At the WC level, Na6H2ClF3 [Cm] (remark: doubtful: it includes the strain energy of another functional's geometry) shows a ΔEf of -1.7 eV atom⁻¹. At the DFT-r2SCAN level, TaW2 [Fd-3m] shows a ΔEf of 0.1 eV atom⁻¹. At the DFT-r2SCAN level, Ca3Ga3N5 [P-1] shows a ΔEf of -0.8 eV atom⁻¹. According to DFT-r2SCAN, Ni8Zn2In [C2/m] has a ΔEf of -0.1 eV atom⁻¹. According to DFT-r2SCAN, Mg7Ga2 [P-31m] has a ΔEf of 0.0 eV atom⁻¹. At the DFT-r2SCAN level, PbPu(AsO4)2 [C2/m] shows a ΔEf of -1.9 eV atom⁻¹. At the DFT (LDA) level, MgTa2N3 [P63/mcm] shows a ΔEf of -1.6 eV atom⁻¹. According to r2SCAN+rVV10, La4SiPS2 [P2/m] has a ΔEf of -1.9 eV atom⁻¹.